Simulation summary

r²SCAN predicts that the (101̄1) tungsten tetraboride surface (space group P6₃/mmc) has a work function of 5.11 eV.